* ZnCd2Se2S (Cmc2_1, no. 36), v_Se, at the chemical potential limit most favorable to the defect: r2SCAN+rVV10 with HSE06 band edges defect formation energy at mid-gap 1.33 eV
* YBiB2O6 (R-3, no. 148): r2SCAN (remark: without LO-TO splitting) highest Γ-point phonon frequency 1239 cm^-1